| crystal | space group | functional | result |
|---|---|---|---|
| Zr5N4 | I4/m | DFT (r2SCAN) | ω_log (r2SCAN) 27.0 meV; clean-limit London penetration depth 64 nm; clean-limit coherence length (r2SCAN) 25 nm; Fermi-surface variation of the superconducting energy gap Δ calculated with r2SCAN 60 %; λ⟨ω²⟩ (r2SCAN) 1115 meV² |
| FN5Y6 | C2/m | DFT (r2SCAN) | ω_log (r2SCAN) 35.0 meV; λ⟨ω²⟩ (r2SCAN) 530 meV² |